DFT results

## Nb12ZnGa3 (Pmmm)
r2SCAN results
real part of the dielectric function at 633 nm: -3.5
imaginary part of the relative permittivity at 633 nm: 30

## Au(BF4)F (P4/n)
r2SCAN results
remark: has imaginary modes
lowest phonon frequency ω_min (imaginary shown as negative): -120 1/cm
frequency of the highest phonon mode: 1118 1/cm
maximum ω_LO(Γ): 1117 1/cm

## YMgAg6 (C2/m)
r2SCAN results
PDOS(E_F) of yttrium 4d orbitals per eV per atom of Y: 1.20
PDOS(E_F) of silver 4d orbitals per eV per atom of Ag: 0.044

## Fe3Pt (Cmcm)
r2SCAN results
imaginary part of the interband dielectric function at 3 eV: 15
imaginary part of the interband dielectric function at 5 eV: 6.4

## Pt3Cu (I4/mmm), on the lattice of Co3Cu
MACE-MPA-0 (machine-learned potential) results
remark: without LO-TO splitting
maximum zone-center phonon frequency (no LO-TO splitting): 350 1/cm

## LiIn2SbTe2 (I-4m2)
r2SCAN results
theoretical minimum direct band gap: 0.776 eV

## Rb4Fe2O5 (C2/c)
r2SCAN+U and HSE06 results
ε_s: 8.9

## Hf3Co2Si3 (Cmcm)
r2SCAN results
PDOS(E_F) of hafnium 5d orbitals per eV per atom of Hf: 0.64
PDOS(E_F) of cobalt 3d orbitals per eV per atom of Co: 0.76
PDOS(E_F) of silicon 3p orbitals per eV per atom of Si: 0.12

## CuZn2AlTe4 (I-42m)
r2SCAN results
highest principal lattice thermal conductivity (LTC) at 300 K from an r2SCAN phonon BTE calculation: 11.32 W/(m K)

## Sr5Al5Sb (P-6m2)
r2SCAN results
incompressibility: 38 GPa

## CuAl2-type Ta2Ni
r2SCAN results
ω_p: 4.0 eV
RMS Fermi speed: 0.34 ×10⁶ m/s
logarithmic average phonon frequency ω_log: 14 meV
ħω̄_2: 17 meV
electron-phonon coupling constant λ times mean square phonon energy: 160 meV²
phonon energy at which the cumulative electron-phonon coupling λ(ω) reaches half its total: 14 meV

## MgIrPtGa (F-43m)
r2SCAN results
atomic volume: 14.4 Å³/atom

## cubic CsVF3
r2SCAN+U results
number of electrons in occupied 5p states per Cs atom: 5.9
centroid of the occupied Cs 5p PDOS (E_VBM = 0): -7.98 eV
number of electrons in occupied 3d states per V atom: 3.4
centroid of the occupied V 3d PDOS (E_VBM = 0): -0.64 eV
number of electrons in occupied 2p states per F atom: 5.7
centroid of the occupied F 2p PDOS (E_VBM = 0): -5.34 eV

## beta-platinum dioxide, H(i) defect, assuming phase equilibrium with the bulk decomposition products
r2SCAN with HSE06 band edges results
remark: further charges may be stable
formation energy for E_F in the middle of the band gap: 0.52 eV

## α-magnesium antimonide(0001) surface, outermost layer half a plane of Mg, subsurface Sb
r2SCAN+rVV10 results
surface energy per unit area: 0.53 J/m2

## YZrS (P4/nmm)
r2SCAN results
magnetization M: 0.00 μ_B/atom

## Ho on 3C-SiC(001)
r2SCAN results
interface energy: 0.80 J/m2

## strontium zinc oxide (SrZnO2) (Pnma), N(O) defect, 4c position, (x, y, z) = (0.26, 0.25, 0.46)
HSE06 results
(+/0) donor level above the valence band: 0.68 eV
(+/0) donor level below the conduction band: 3.17 eV
(0/−) acceptor level above the valence band: 2.09 eV
(0/−) acceptor level below the conduction band: 1.75 eV

## TaNb3N4 (P-6m2)
r2SCAN results
formation energy: -1.33 eV per atom

## Sn2Nb2O7 pyrochlore
r2SCAN results
mean atoms-in-molecules (AIM) basin volume for Sn: 18.4 Å³
mean atoms-in-molecules (AIM) basin volume for Nb: 9.1 Å³
mean atoms-in-molecules (AIM) basin volume for O: 13.5 Å³

## rubidium lithium molybdate (RbLiMoO4) (Cc), F(O) defect, Wyckoff position 4a (0.24, 0.21, 0.57)
HSE06 results
(+/0) donor level above the valence band: 3.90 eV
(+/0) donor level below the conduction band: 2.24 eV
(0/−) acceptor level above the valence band: 5.57 eV
(0/−) acceptor level below the conduction band: 0.57 eV

## antiperovskite MgCo3C
r2SCAN results
d ln μ/d ln V of the magnetic moment μ: 2.14
bulk modulus B: 180 GPa

## GdNiAl (P-62m)
r2SCAN results
d ln μ/d ln V of the magnetic moment μ: 0.13
bulk modulus B: 93.0 GPa

## Ge2TeS (P21/m), temperature: 300 K
r2SCAN results
upper cut-off frequency enclosing 50% of the integrated spectral thermal conductivity κ(ω): 48 1/cm
upper cut-off frequency enclosing 90% of the integrated spectral thermal conductivity κ(ω): 104 1/cm

## Mg(10-11) (P63/mmc)/Ti5Si4(100) (P41212) interface, fit 3
r2SCAN+rVV10 results
interface separation energy: 2.13 J/m2
closest atomic contact across the interface: 2.61 angstrom
work function of the film minus that of the substrate: -0.0156 eV

## Pb2MoO3F4 (Cc)
r2SCAN results
formation energy: -2.36 eV per atom

## Tl3Bi2CrTe6 (C2/m)
r2SCAN+rVV10 results
PDOS(E_F) of tellurium 5p orbitals per eV per atom of Te: 0.017

## KAu3SeS (P3m1)
r2SCAN+rVV10 results
hull distance: 42 meV/atom
cohesion energy: 3.44 eV per atom
volumetric mass density: 7.84 g/cm³
SOC-corrected formation energy: -0.403 eV per atom

## rubidium tellurite (Rb2TeO3) (C2/m)
Meep, on r2SCAN with the gap of HSE06 results
efficiency η of a metalens zone (λ = 532 nm): 13.2 %

## Ca3B2S6 (C2/c)
r2SCAN results
effective hole mass m_h parallel to [10−1]: 0.74 m_0
m_h* (∥ b): 1.1 m_0

## LiAuH2 (R-3m), +1.5% axial strain in the [0001] direction
WC results
atomic volume: 10.4 Å³/atom

## Y2SiO5(20-1) (C2/c)/MoSe2(0001) (P63/mmc)
r2SCAN+rVV10 with HSE06 band edges results
barrier height for holes going from the film to the substrate: -1.84 eV
barrier height for electrons going from the substrate to the film: 3.32 eV